DFT results

Task: estimate the r²SCAN result for AcO6RuSn (P-31c, No. 163).
Answer: ΔEf -2.13 eV atom⁻¹

Task: estimate the r2SCAN+rVV10 result for LaMg3Bi3 (P63/m).
Answer: distance to the convex hull 116 meV per atom, cohesive energy Ec 2.96 eV atom⁻¹, mass density 5.32 g cm⁻³ and E_form (SOC) -0.468 eV atom⁻¹

Q: What does PET-OMat-S (machine-learned potential) give for K3NiO2 (P4_2/mnm, No. 136) (biaxial ε∥ = -1%, (110) plane)?
A: The strain-induced change in total energy is 0.895 meV per atom and the direction-averaged in-plane stress σip (positive for tension) is -0.668 GPa.

Task: estimate the r2SCAN+U result for Ba4Co3NbO12 (P1, No. 1).
Answer: bulk elastic modulus 132 GPa

Task: estimate the DD-RSH-CAM result for the point defect H_i in triclinic CaGe2O5.
Answer: E(1+/1-) - E_VBM 5.55 eV and E_CBM - E(1+/1-) 0.80 eV

Task: estimate the r2SCAN+rVV10 result for CaO6Sb2 (P4_2/mnm, No. 136).
Answer: modulus of rigidity 80 GPa and E 208 GPa

Q: What does GW (G0W0 from r2SCAN) give for Cr2Li2N8OSr6 (P-1, No. 2)?
A: The calculated direct gap Eg^dir is 3.16 eV, the QP weight at the VBM is 0.74, the bandgap calculated with spin–orbit coupling (SOC) is 3.13 eV and the calculated SOC-corrected minimum direct gap is 3.16 eV.

Task: estimate the r2SCAN+rVV10 result for a trigonal TiTe2(0001)/tetragonal Ga2AsP(100) [zincblende (110)] stack.
Answer: shortest interatomic distance across the interface 3.25 Å and dipole-induced potential shift at the interface 0.04 eV